DFT-r2SCAN predicts that TaW2N5 [P3m1, trigonal] has a unit cell volume of 78.88 Å³, a number of atoms in the cell of 8 and a volume per atom of 9.860 Å³.
DFT-r2SCAN gives Zn2NCl [Pna21] a volume of the unit cell (Z = 4) of 269.8 Å³.
DFT-PBEsol predicts that Sc3HfC2Sb2 [P3m1, trigonal] has a volume of the unit cell (Z = 1) of 138.4 Å³.
rev-vdW-DF2 predicts that barium tetrafluorostannate [P4/nmm, tetragonal] has a unit cell volume of 208.9 Å³ and a number of atoms in the cell of 12.
OFR2 gives MgAg2SnS4 [P-42m] a unit cell volume of 186.6 Å³ and a number of atoms in the cell of 8.
DFT-r2SCAN gives RbCeHgO3 [Cm, monoclinic] a volume of the conventional unit cell of 2831 Å³, a number of formula units Z of 24 and a volume per atom of 19.66 Å³.
DFT-r2SCAN gives HgZnSe2 [Pmc21, orthorhombic] a cell volume V of 207.3 Å³, a number of atoms in the cell of 8 and a volume per atom of 25.91 Å³.
r2SCAN+U predicts that TlCaUCl6 [P-31c, trigonal] has a volume of the conventional unit cell (18 atoms) of 607.9 Å³.
DFT-PBE gives SrMn2O3 [Cmmm] a cell volume V (12 atoms) of 167.8 Å³.
BLYP gives TiOCl [Pmmn] (remark: it relaxed far from the starting structure) a cell volume of 182.0 Å³, a number of atoms in the cell of 6 and a volume per atom of 30.33 Å³.
MACE-MPA-0 (machine-learned potential) gives Cu2CdGeS3Te [Cm, monoclinic] a volume of the unit cell (Z = 2) of 359.7 Å³.
DFT-r2SCAN predicts that ScMnCo3Si [P3m1, trigonal] has a unit-cell volume of 72.84 Å³, a number of formula units Z of 1 and a volume per atom of 12.14 Å³.
BLYP predicts that Pd5PtGeSi2 [Amm2, orthorhombic] has a unit cell volume of 291.5 Å³ and a number of formula units Z of 2.
r2SCAN+U predicts that CuMg9O10 [C2/m, monoclinic] has a cell volume of 372.4 Å³ and a number of formula units Z of 2.
DFT-r2SCAN predicts that V2H [C2/m] has a unit cell volume (Z = 2) of 56.94 Å³.
DFT-r2SCAN gives SnGe2Si [I212121, orthorhombic] a volume of the conventional unit cell (16 atoms) of 397.6 Å³ and a volume per atom of 24.85 Å³.
DFT-PBEsol predicts that NaBaFeH7 [Pmn21] has a conventional cell volume of 221.4 Å³, a number of atoms in the cell of 20 and a volume per atom of 11.07 Å³.
DFT-PBEsol gives rhombohedral barium titanate a volume of the conventional unit cell (hexagonal axes, 15 atoms) of 192.8 Å³.
DFT-r2SCAN predicts that Y4Pt3Ga [Pm, monoclinic] has a unit cell volume of 180.1 Å³, a number of formula units Z of 1 and a volume per atom of 22.51 Å³.
PBE+D3(BJ) predicts that zinc-blende InAs [F-43m] has a unit-cell volume (Z = 4) of 227.0 Å³.
vdW-DF3-opt2 predicts that Li3SbSe2S2 [Fmm2, orthorhombic] has a unit cell volume of 741.5 Å³ and a number of formula units Z of 4.
DFT-PBE gives ErVB4 [Cmmm, orthorhombic] a cell volume of 236.6 Å³, a number of formula units Z of 4 and a volume per atom of 9.860 Å³.
r2SCAN+rVV10 gives KVWO6 [Cm] a cell volume V (Z = 2) of 256.1 Å³.
BEEF-vdW predicts that InAl3SbAs3 [Pmm2, orthorhombic] has a unit-cell volume of 214.7 Å³ and a number of atoms in the cell of 8.